Calculated properties

Task: estimate the r2SCAN+U result for Ca2IrNiO6 (space group C2/m).
Answer: elastic constant (C11) 247 GPa, elastic constant (C12) 94.2 GPa, elastic constant (C13) 131 GPa, elastic constant (C22) 243 GPa, elastic constant (C23) 109 GPa and elastic constant (C33) 255 GPa

Task: estimate the r2SCAN shifted to the HSE06 gap result for Cl3CuLi2 (space group Imm2).
Answer: refractive index at 589 nm (along a) 1.72, refractive index at 589 nm (along b) 1.71 and refractive index at 589 nm (along c) 1.71